Computed values

r2SCAN+rVV10 run on ZnCr2Te4 (Fd-3m) finished: Zn phonon band center = 135 1/cm, Cr phonon band center = 211 1/cm, Te phonon band center = 117 1/cm